First-principles data

At the PET-OMAD-S (machine-learned potential) level, ScInN2 [R-3m] shows a S(298.15 K) of 79.16 J/(mol K).
At the DFT (r2SCAN) level, Ta6Co16Si7 G phase shows an E_hull of 0.0 meV per atom, a cohesive energy (E_coh) of 5.86 eV atom⁻¹, a Fermi-level density of states of 0.70 per eV per atom, an unenhanced Sommerfeld coefficient γ of 47.8 mJ/(mol K²), a calculated density of 10.74 g/cm3 and an energy of formation including the spin-orbit interaction of -0.485 eV atom⁻¹.
According to DFT (r2SCAN), monoclinic CaMgVO4F [No. 15] has a vibrational entropy at 50 K of 8.8 J/(mol K), a vibrational entropy at 100 K of 36.0 J/(mol K), a vibrational entropy at 200 K of 100.0 J/(mol K), a vibrational entropy at 298 K of 153.6 J/(mol K), a vibrational entropy at 600 K of 271.2 J/(mol K) and a vibrational entropy at 1000 K of 368.0 J/(mol K).
At the r2SCAN+U level, NiP2O6 [C2/c] shows a C_V at 50 K of 15.3 J/(mol K), a C_V at 100 K of 50.4 J/(mol K), a C_V at 200 K of 106.2 J/(mol K), a C_V at 298 K of 140.4 J/(mol K), a C_V at 600 K of 189.9 J/(mol K) and a C_V at 1000 K of 209.7 J/(mol K).
According to DFT (r2SCAN), tetragonal LaScRu [No. 129] has an E_hull of 48 meV per atom, a cohesive energy (E_coh) of 5.14 eV atom⁻¹, a Fermi-level density of states of 0.68 per eV per atom, an unenhanced Sommerfeld coefficient γ of 4.83 mJ/(mol K²) and a calculated density of 6.73 g/cm3.
At the DFT (r2SCAN) level, HfRh6Sb [P4/mmm] shows an E_hull of 4 meV per atom, a cohesive energy (E_coh) of 5.72 eV atom⁻¹, a Fermi-level density of states of 0.56 per eV per atom, an unenhanced Sommerfeld coefficient γ of 10.56 mJ/(mol K²), a calculated density of 12.64 g/cm3 and an energy of formation including the spin-orbit interaction of -0.523 eV atom⁻¹.
According to DFT (r2SCAN), orthorhombic V12RhGa3 [No. 47] has an E_hull of 24 meV per atom, a cohesive energy (E_coh) of 4.65 eV atom⁻¹, a Fermi-level density of states of 1.03 per eV per atom, an unenhanced Sommerfeld coefficient γ of 39.0 mJ/(mol K²) and a calculated density of 7.11 g/cm3.
According to PBEsol+DMFT, a (100) film of BaMnCoP2 (about 8 Å thick, with Ni for the outermost Mn) has an electronic specific heat coefficient of 13.555 mJ/(mol K²).
At the r2SCAN, harmonic level, monoclinic NaNi4H8 [No. 12] shows a harmonic vibrational entropy at 298 K from r2SCAN of 191 J/(mol K), a highest optical phonon frequency at the Gamma point calculated with r2SCAN without LO/TO splitting of 1304 cm⁻¹, a largest-magnitude imaginary frequency in the r2SCAN phonon spectrum (shown as negative, 0 if none) of 0 cm⁻¹, a lowest zone-centre optical mode frequency calculated with r2SCAN (negative if imaginary) of 25 cm⁻¹, an avg. phonon freq. (DFT, r2SCAN) of 740 cm⁻¹ and a r2SCAN zero-point vibrational energy of 137.6 meV per atom.
According to DFT (r2SCAN), monoclinic Sc8IrSn2 [No. 12] has an E_hull of 96 meV per atom, a cohesive energy (E_coh) of 4.70 eV atom⁻¹, a Fermi-level density of states of 0.71 per eV per atom, an unenhanced Sommerfeld coefficient γ of 18.4 mJ/(mol K²), a calculated density of 5.21 g/cm3 and an energy of formation including the spin-orbit interaction of -0.527 eV atom⁻¹.
At the DFT (r2SCAN) level, orthorhombic MgCo6Ga5 [No. 71] shows an E_hull of 21 meV per atom, a cohesive energy (E_coh) of 3.84 eV atom⁻¹, a Fermi-level density of states of 0.24 per eV per atom, an unenhanced Sommerfeld coefficient γ of 7.0 mJ/(mol K²) and a calculated density of 8.43 g/cm3.
According to DFT (r2SCAN), tetragonal Cu2MnInSe4 [No. 121] has an E_hull of 10 meV per atom, a cohesive energy (E_coh) of 3.50 eV atom⁻¹, a Fermi-level density of states of 0.40 per eV per atom, an unenhanced Sommerfeld coefficient γ of 7.60 mJ/(mol K²) and a calculated density of 5.44 g/cm3.
According to r2SCAN+rVV10, rhombohedral InCrTe2 [No. 166] has an E_hull of 52 meV per atom, a cohesive energy (E_coh) of 3.22 eV atom⁻¹, a Fermi-level density of states of 0.61 per eV per atom, an unenhanced Sommerfeld coefficient γ of 5.80 mJ/(mol K²), a calculated density of 6.56 g/cm3 and an energy of formation including the spin-orbit interaction of -0.359 eV atom⁻¹.
According to r2SCAN+rVV10, harmonic, Lu2CdSe4 [Fd-3m] has a r2SCAN first phonon gap ω_top/ω_bottom (no gap = 1) of 1.1, a r2SCAN zero-point vibrational energy of 23.5 meV per atom and a harmonic vibrational entropy at 298 K from r2SCAN of 285.6 J/(mol K).
At the ab initio molecular dynamics (r2SCAN, at a learned potential's melting point) level, LiTl [Pm-3m] shows an AIMD enthalpy change on melting of 18.4 kJ/mol, a ΔV_fus/V_solid of 9.3 %, a volume of the solid at the calculated melting point from ab initio molecular dynamics of 22.52 Å3/atom, an AIMD liquid density at the calculated melting point of 7.13 g/cm3 and an electronic DOS at E_F of the melt from ab initio molecular dynamics at the calculated melting temperature of 0.39 per eV and atom.
According to PBEsol+DMFT, CrPt12 [Im-3] (remark: not the ground state) has an electronic specific heat coefficient of 52.71 mJ/(mol K²).
At the PBEsol+DMFT level, orthorhombic ScTiCo2 [No. 65] shows an electronic specific heat coefficient of 15.644 mJ/(mol K²).
According to PBEsol+DMFT, trigonal HfNbSe2Te2 [No. 156] has an electronic specific heat coefficient of 10.686 mJ/(mol K²).
According to first-order quasi-harmonic phonons in HSE06 (with r2SCAN's k-mesh correction), orthorhombic SrZn2O3 [No. 71] has a coefficient of linear thermal expansion α_L at room temperature, averaged over directions (HSE06 hybrid functional) of 14.9 ppm/K, an average Grüneisen parameter at room temperature (HSE06) of 1.96, a rate of pressure rise with temperature at constant volume (HSE06, 300 K) of 5.56 MPa/K, a K_R (300 K, HSE06) of 120.2 GPa, a constant-pressure heat capacity C_p at room temperature (HSE06) of 131.4 J/(mol K) and a mean atomic volume at room temperature from the HSE06 hybrid functional with lattice vibrations included of 12.58 Å3/atom.
According to PBEsol+DMFT, tetragonal TaVSi4 [No. 129] (SL with (m, n) = (2, 2)) has an electronic specific heat coefficient of 5.118 mJ/(mol K²).
When CuAu (phase not stated) is measured, the formation enthalpy is -4.46 kcal/mol (298.15 K). When CuAu (tetra-auricupride, P4/mmm) is measured, the density is 15.03 g/cm³. According to DFT (r2SCAN), cubic CuAu [No. 221] has an E_hull of 5 meV per atom, a cohesive energy (E_coh) of 3.71 eV atom⁻¹, a Fermi-level density of states of 0.28 per eV per atom, an unenhanced Sommerfeld coefficient γ of 1.34 mJ/(mol K²), a calculated density of 14.91 g/cm3 and an energy of formation including the spin-orbit interaction of -0.059 eV atom⁻¹.
At the PBEsol+DMFT at 600 K with a fixed double counting level, tetragonal Ti3VMn2C [No. 123] shows a relative DMFT spectral weight of the magnetic ions at the poorer gap edge (taken as 0 for no gap or a gap set by a wide band) of 0.00 % and an electronic heat capacity coefficient by DMFT of 25.9 mJ/(mol K²).
According to DFT (r2SCAN), hexagonal Zr3Rh2IrGa3 [No. 189] has an E_hull of 27 meV per atom, a cohesive energy (E_coh) of 5.74 eV atom⁻¹, a Fermi-level density of states of 0.53 per eV per atom, an unenhanced Sommerfeld coefficient γ of 11.25 mJ/(mol K²), a calculated density of 9.55 g/cm3 and an energy of formation including the spin-orbit interaction of -0.891 eV atom⁻¹.
At the r2SCAN+rVV10 level, monoclinic LaY5Te6 [No. 12] shows an E_hull of 32 meV per atom, a cohesive energy (E_coh) of 5.00 eV atom⁻¹, a Fermi-level density of states of 0.56 per eV per atom, an unenhanced Sommerfeld coefficient γ of 15.7 mJ/(mol K²), a calculated density of 6.29 g/cm3 and an energy of formation including the spin-orbit interaction of -1.581 eV atom⁻¹.
At the DFT (r2SCAN) level, tetragonal Zr2TiZn [No. 123] shows an E_hull of 52 meV per atom, a cohesive energy (E_coh) of 4.49 eV atom⁻¹, a Fermi-level density of states of 0.72 per eV per atom, an unenhanced Sommerfeld coefficient γ of 6.80 mJ/(mol K²) and a calculated density of 6.41 g/cm3.
At the DFT (r2SCAN) level, rhombohedral Sr3YPt8 [No. 160] shows an E_hull of 31 meV per atom, a cohesive energy (E_coh) of 5.56 eV atom⁻¹, a Fermi-level density of states of 0.83 per eV per atom, an unenhanced Sommerfeld coefficient γ of 23.4 mJ/(mol K²), a calculated density of 13.51 g/cm3 and an energy of formation including the spin-orbit interaction of -0.954 eV atom⁻¹.
At the DFT (r2SCAN) level, trigonal Ba2(BO3)Br [No. 164] shows a vibrational entropy at 50 K of 26.6 J/(mol K), a vibrational entropy at 100 K of 74.9 J/(mol K), a vibrational entropy at 200 K of 147.0 J/(mol K), a vibrational entropy at 298 K of 198.1 J/(mol K), a vibrational entropy at 600 K of 301.0 J/(mol K) and a vibrational entropy at 1000 K of 384.3 J/(mol K).
According to DFT (r2SCAN), rhombohedral BaSr2In9 [No. 166] has an E_hull of 102 meV per atom, a cohesive energy (E_coh) of 2.70 eV atom⁻¹, a Fermi-level density of states of 0.50 per eV per atom, an unenhanced Sommerfeld coefficient γ of 14.3 mJ/(mol K²) and a calculated density of 6.35 g/cm3.
At the r2SCAN+rVV10 level, a-Si–B–O–N (34.8 at.% Si, 7.6 at.% B, 10.4 at.% O and 47.2 at.% N) (remark: a learned potential made the glass) shows a vibrational entropy at room temperature of 1.164 k_B per atom and a ZPVE of 116 meV per atom.
At the r2SCAN+rVV10 level, amorphous Sn68Al18In14 oxide (remark: a learned potential made the glass) shows a vibrational entropy at room temperature of 2.26 k_B per atom and a ZPVE of 71.4 meV per atom.
At the r2SCAN+rVV10 level, tetragonal AgMg2AlTe4 [No. 121] shows a C_V at 50 K of 83.2 J/(mol K), a C_V at 100 K of 133.6 J/(mol K), a C_V at 200 K of 175.2 J/(mol K), a C_V at 298 K of 188.0 J/(mol K), a C_V at 600 K of 196.8 J/(mol K) and a C_V at 1000 K of 198.4 J/(mol K).
According to DFT (r2SCAN), triclinic CrSi4P4 [No. 1] has an E_hull of 36 meV per atom, a cohesive energy (E_coh) of 4.18 eV atom⁻¹, a Fermi-level density of states of 0.21 per eV per atom, an unenhanced Sommerfeld coefficient γ of 4.50 mJ/(mol K²) and a calculated density of 3.11 g/cm3.